Calculated properties

According to HSE, the yttrium–vacancy pair moving on the gallium sublattice in β-Ga2O3 (space group C2/m) (q = -3) (remark: r2SCAN's barrier changed by +0.34 eV from the smaller supercell to the larger, so it may not be converged in the cell's size; In r2SCAN a form with the empty site further from the guest, or the host further rearranged, lies up to 0.2 eV below the lowest compact form) has a [0 1 0] migration barrier of 1.81 eV and a peak energy of the highest guest-atom jump of 1.32 eV.